At the HSE06 level, a nearest-neighbor Ga(Al)–N(O) pair in α-Al₂O₃ (remark: Ga_Al–N_O(+4) may not be converged; N_O(+4) may not be converged) shows a pair binding energy (Ga(Al)⁰ + N(O)⁴⁺ -> (Ga(Al)–N(O))⁴⁺, energy released on pairing) of 0.30 eV.

At the HSE06 level, Si on Hf's site next to Ti on Hf's site in monoclinic HfO2 (P21/c) (remark: Si_Hf–Ti_Hf(-4) may not be converged; some electrons of Si_Hf(-2) may be the host's own) shows a pair binding energy (Si(Hf)²⁻ + Ti(Hf)²⁻ -> (Si(Hf)–Ti(Hf))⁴⁻, energy released on pairing) of -0.36 eV.